DFT results

| Crystal | Space group | Functional | ΔH_f [eV/atom] | experimental value |
|---|---|---|---|---|
| CuAg2LiCl6 | P1 | r2SCAN+U | -0.89 | - |
| TiS | P63/mmc | r2SCAN | -1.59 | formation enthalpy = -269 kJ/mol (hexagonal, 298 K) |
| Tl5Au11NiGeAs4P8 | Pm | LDA | -0.07 | - |
| GeSb2O7 | P42/m | r2SCAN+rVV10 | -1.58 | - |